Simulation summary

* triclinic CdC₇H₂O₆·3H₂O (P1): r2SCAN shifted to the HSE06 gap onset of direct absorption at 1 per μm 4.48 eV, calculated onset above band gap 0.11 eV, onset of direct absorption at 10 per μm 4.76 eV, direct absorption at 589 nm 0.00 per μm, efficiency of an ideal solar cell 0.5 μm thick by direct absorption 0.0 %
* melilite-type Ba₂MnGe₂O₇: r2SCAN+U shifted to the HSE06 gap onset of direct absorption at 1 per μm 4.16 eV, calculated onset above band gap 0.59 eV, onset of direct absorption at 10 per μm 6.04 eV, direct absorption at 589 nm 0.00 per μm, efficiency of an ideal solar cell 0.5 μm thick by direct absorption 0.2 %
* C15H12ClN3O4 (Cc): r2SCAN+rVV10 shifted to the HSE06 gap onset of direct absorption at 1 per μm 2.89 eV, calculated onset above band gap 0.01 eV, onset of direct absorption at 10 per μm 2.94 eV, direct absorption at 589 nm 0.00 per μm, efficiency of an ideal solar cell 0.5 μm thick by direct absorption 4.4 %
* orthorhombic RbLiHfO₃ (Cmcm): r2SCAN shifted to the HSE06 gap onset of direct absorption at 1 per μm 6.06 eV, calculated onset above band gap 0.31 eV, onset of direct absorption at 10 per μm 6.36 eV, direct absorption at 589 nm 0.00 per μm, efficiency of an ideal solar cell 0.5 μm thick by direct absorption 0.0 %